Calculated properties

| Formula | Symmetry | Case | Theory | Result |
|---|---|---|---|---|
| NaLiH4O2BrI | No. 6 | at 4 GPa | r²SCAN+D3(BJ) | theoretical band gap 4.8 eV |
| LaVOSe2(100) surface | No. 12 | top layer O, then La and, on the other side, top layer Se, then Se and 2 V | r2SCAN | mean surface energy 0.85 J/m²; mean tensile surface stress averaged over directions 0.4 N/m |
| La3InO6 | No. 36 | hole carriers | HSE06 with spin–orbit coupling | Seebeck coefficient at 300 K (doping 1e+18 per cm³) 668 μV/K; Seebeck coefficient at 300 K (doping 1e+19 per cm³) 470 μV/K; Seebeck coefficient at 300 K (doping 1e+20 per cm³) 277 μV/K; Seebeck coefficient at 300 K (doping 1e+21 per cm³) 113 μV/K |
| Nb12AlSn3 | No. 47 | - | r2SCAN | absorption of a small sphere in water (400 to 700 nm) 11 μm²/μm³; absorption of a small sphere in water (700 to 1350 nm) 4.4 μm²/μm³ |